Computed values

r²SCAN run on NbGeP [P4/nmm] finished: unit cell volume = 96.13 Å³, number of formula units Z = 2
LDA run on Tl₂PdO₂ [Immm] finished: unit cell volume = 161.3 Å³, number of atoms in the cell = 10
GGA-PBEsol run on WAl₂ [P6₃/mmc] finished: unit cell volume = 210.7 Å³, number of formula units Z = 4, volume per atom = 17.56 Å³
r²SCAN run on Cs₅KO₂F₂ [P1] finished: unit cell volume = 301.1 Å³, number of formula units Z = 1
HSE run on MoIr2 [Cmcm] finished: cell volume V = 171.2 Å³, number of formula units Z = 4
r²SCAN+U run on Fe₂VO₅ [C2/c] finished: volume of the unit cell = 393.0 Å³, number of formula units Z = 4, volume per atom = 12.28 Å³
SevenNet-0 (machine-learned potential) run on Sb₂Os₂O₇ [Fd3̄m] finished: unit-cell volume (88 atoms) = 1072 Å³, volume per atom = 12.18 Å³
r²SCAN run on NaAu4Sb2 [R-3m] finished: unit cell volume (hexagonal axes) = 479.3 Å³, number of atoms in the cell = 21
TM run on RbCuZnS2 [Cmme] finished: unit cell volume = 437.8 Å³, number of atoms in the cell = 20
r²SCAN run on NaLiLaScTe₄ [P2/m] finished: volume of the conventional unit cell (Z = 1) = 243.2 Å³
HSE run on LuScAs2O8 [I-4m2] finished: cell volume (24 atoms) = 290.7 Å³
r²SCAN run on ZnBN [P3̄m1] finished: volume of the unit cell (Z = 4) = 136.3 Å³